La5Bi4Sb (space group I4/m); r²SCAN+rVV10; interband ε2 (0.5 eV): 5.1; interband ε2 (0.75 eV): 12; interband ε2 (1 eV): 12; interband ε2 (1.25 eV): 13; interband ε2 (1.5 eV): 12; interband ε2 (2 eV): 9.6
Ti3Ir2PdGaAl2 (space group Amm2); GGA-PBEsol; volume: 15 Å³ per atom
TaFeCoNi (space group Pmmm); r²SCAN; interband ε2 (0.5 eV): 27; interband ε2 (0.75 eV): 26; interband ε2 (1 eV): 24; interband ε2 (1.25 eV): 26; interband ε2 (1.5 eV): 34; interband ε2 (2 eV): 38
CoIr3Sb4Se4 (space group R3), on the lattice of CoIr3Sb4Te4; HSE; calculated smallest direct gap: 1.793 eV